BaAl2(P2O7)2 (P-1) by r2SCAN -> vibrational free energy (50 K) 99 meV/atom, vibrational free energy (100 K) 98 meV/atom, vibrational free energy (200 K) 92 meV/atom, vibrational free energy (298 K) 80 meV/atom, vibrational free energy (600 K) 15 meV/atom, vibrational free energy (1000 K) -123 meV/atom
Ca2MnSbO6 (P21/m) by r²SCAN+U -> vibrational free energy (50 K) 64 meV/atom, vibrational free energy (100 K) 63 meV/atom, vibrational free energy (200 K) 55 meV/atom, vibrational free energy (298 K) 39 meV/atom, vibrational free energy (600 K) -46 meV/atom, vibrational free energy (1000 K) -215 meV/atom
Ba2CaSeO6 (Fm-3m) by r2SCAN -> vibrational free energy (50 K) 61 meV/atom, vibrational free energy (100 K) 59 meV/atom, vibrational free energy (200 K) 48 meV/atom, vibrational free energy (298 K) 30 meV/atom, vibrational free energy (600 K) -64 meV/atom, vibrational free energy (1000 K) -245 meV/atom
Ba2FeO3F (P4/nmm) by r²SCAN+U -> vibrational free energy (50 K) 45 meV/atom, vibrational free energy (100 K) 43 meV/atom, vibrational free energy (200 K) 29 meV/atom, vibrational free energy (298 K) 5 meV/atom, vibrational free energy (600 K) -107 meV/atom, vibrational free energy (1000 K) -313 meV/atom
Ag3Bi3MnSe8 (R-3m) by r²SCAN+rVV10 -> vibrational free energy (50 K) 17 meV/atom, vibrational free energy (100 K) 10 meV/atom, vibrational free energy (200 K) -21 meV/atom, vibrational free energy (298 K) -63 meV/atom, vibrational free energy (600 K) -236 meV/atom, vibrational free energy (1000 K) -526 meV/atom